First-principles data

## YMn3Zn9 in C2/m, #12
r²SCAN results
remark: not the ground state; doubtful
volume of the conventional unit cell (26 atoms): 408.2 Å³

## Hf2BN in Cmcm, #63
r2SCAN+rVV10 results
volume of the conventional unit cell: 195.0 Å³
number of formula units Z: 4

## Na2Fe2Al2Mo3O16 in R3m, #160
r2SCAN+U results
unit-cell volume (hexagonal axes, 150 atoms): 1948 Å³
volume per atom: 12.99 Å³

## LiAc2RuO6 in C2/m, #12
r²SCAN results
unit-cell volume (20 atoms): 253.0 Å³
volume per atom: 12.65 Å³

## Ti4VSiSb2 in I4/mcm, #140
r2SCAN+rVV10 results
cell volume (32 atoms): 536.0 Å³
volume per atom: 16.75 Å³

## PbTi2SnO6 in Fm-3m
PET-OMat-S (machine-learned potential) results
cell volume: 496.8 Å³
number of atoms in the cell: 40
volume per atom: 12.42 Å³

## BaSrCdB2O6 in Cm, #8
r²SCAN results
volume of the conventional unit cell (22 atoms): 287.0 Å³
volume per atom: 13.04 Å³

## Zn4HgO5 in I4/m
MACE-MPA-0 (machine-learned potential) results
cell volume V: 224.9 Å³
number of atoms in the cell: 20

## ZrSnPtS6 in P3m1, #156
rev-vdW-DF2 results
unit cell volume: 191.0 Å³
number of atoms in the cell: 9

## YCo3 in Cmcm
r²SCAN results
volume of the conventional unit cell: 252.5 Å³
number of atoms in the cell: 16
volume per atom: 15.78 Å³

## GaAlNAs in R3m
PBE results
volume of the unit cell (hexagonal axes): 205.7 Å³
number of formula units Z: 3

## Zr6GaGe in P-6m2, #187
vdW-DF-cx results
unit cell volume (8 atoms): 159.7 Å³
volume per atom: 19.97 Å³

## NaLiB4O7 in Fdd2
r²SCAN results
cell volume V: 1914 Å³
number of atoms in the cell: 208

## MnS in P63/mmc, #194
r²SCAN results
volume of the conventional unit cell (Z = 2): 68.04 Å³
volume per atom: 17.01 Å³

## SrAlSn in P-6m2, #187
PET-OMat-S (machine-learned potential) results
unit cell volume: 89.55 Å³
number of formula units Z: 1

## Li3UO4 in I4/mmm, #139
OFR2 results
volume of the unit cell: 164.6 Å³
number of formula units Z: 2
volume per atom: 10.29 Å³

## SrTiO3 in P21/m, #11
PBEsol results
cell volume V: 161.9 Å³
number of formula units Z: 2
volume per atom: 16.19 Å³

## Cs2ReCl6 in Fm-3m, #225
SCAN results
unit-cell volume: 1072 Å³
number of atoms in the cell: 36
volume per atom: 29.77 Å³

## AgCuSn in I4mm, #107
PET-OMAD-S (machine-learned potential) results
unit cell volume (Z = 2): 103.9 Å³

## Cs3RbBr4 in Pm-3m, #221
PBEsol results
unit cell volume: 360.5 Å³
number of atoms in the cell: 8
volume per atom: 45.07 Å³

## CdMgZn2Se4 in P-42m, #111
PET-OMat-S (machine-learned potential) results
unit cell volume: 207.5 Å³
number of atoms in the cell: 8

## Mn2GaB6 in R-3m, #166
WC results
volume of the conventional unit cell (hexagonal axes, 27 atoms): 221.4 Å³

## In4Al3P4As3 in R3m
r²SCAN results
unit cell volume (hexagonal axes): 1027 Å³
number of formula units Z: 3

## ScGaO3 in C2/m, #12
MACE-MPA-0 (machine-learned potential) results
volume of the unit cell (Z = 4): 242.6 Å³